compound; space group; functional; result
TaRh2Ni; Amm2, no. 38; GGA-PBEsol; "cell volume 216.7 Å³; number of formula units Z 4"
Sr4SSe3; Pmmm, no. 47; r²SCAN; "conventional cell volume 240.4 Å³; number of atoms in the cell 8"
TaCr; Pm-3m, no. 221; GGA-PBEsol; volume of the unit cell (Z = 1) 28.71 Å³
skutterudite LaRu4Sb12; -; r²SCAN; unit cell volume (34 atoms) 814.0 Å³